DFT results

At the DFT (r2SCAN) level, AlN3Sc2 (P-3m1) shows an entropy (298.15 K) of 83.22 J/(mol K).
At the PET-OMAD-S (machine-learned potential) level, Mo3Nb (P4/mmm) shows an entropy (298.15 K) of 115.68 J/(mol K).
At the PET-OMAD-S (machine-learned potential) level, 2H-YCuO2 (P63/mmc) shows an entropy (298.15 K) of 94.60 J/(mol K).
At the PET-OMAD-S (machine-learned potential) level, Hf2MoRu (P4/mmm) shows an entropy (298.15 K) of 151.04 J/(mol K).
According to PET-OMAD-S (machine-learned potential), CaCdO2 (R-3m) has an entropy (298.15 K) of 97.36 J/(mol K).
At the DFT (r2SCAN) level, t-O2Zr (at 20 GPa) shows an entropy (298.15 K) of 45.90 J/(mol K). Experiment gives O2Zr (baddeleyite, P21/c) at ambient pressure a standard entropy of 50.36 J/(mol K) (298.15 K).
According to DFT-PBEsol, GeMoSi (I4mm) has an entropy (298.15 K) of 72.63 J/(mol K).
At the PET-OMAD-S (machine-learned potential) level, BaS4Sr3 (P4/mmm) shows an entropy (298.15 K) of 290.88 J/(mol K).
According to PET-OMAD-S (machine-learned potential), Cu3K3P2 (R-3m) has an entropy (298.15 K) of 309.92 J/(mol K).
At the PET-OMAD-S (machine-learned potential) level, Ca3STe2 (P-3m1) shows an entropy (298.15 K) of 220.08 J/(mol K).
At the DFT (r2SCAN) level, Ba2SSe (R-3m) shows an entropy (298.15 K) of 169.88 J/(mol K).
According to DFT-PBEsol, α-quartz SiO2 (P3221) (at 4.5 GPa) has an entropy (298.15 K) of 41.34 J/(mol K). As measured, SiO2 (c II, P3121) at ambient pressure has a standard entropy of 41.46 J/(mol K) (298.15 K, crystalline form stable below 848 K).
According to DFT-PBEsol, AlC2Ti (P4/mmm) has an entropy (298.15 K) of 60.28 J/(mol K).
At the DFT-PBEsol level, AsGaInP (P3m1) shows an entropy (298.15 K) of 132.08 J/(mol K).
According to PET-OMAD-S (machine-learned potential), Ba2SrS3 (P-3m1) has an entropy (298.15 K) of 231.24 J/(mol K).
According to PET-OMAD-S (machine-learned potential), Mg3BN3 (P4/mmm) (at 5 GPa) has an entropy (298.15 K) of 99.96 J/(mol K).